First-principles data

[rVV10] ZrTe2 (zirconium telluride) [P6_3mc, hexagonal]: unit cell volume = 191.5 Å³, number of formula units Z = 2
[PET-OMat-S (machine-learned potential)] CoNiSi4 (cobalt nickel silicide) [C2/m, monoclinic]: unit cell volume = 155.4 Å³, number of formula units Z = 2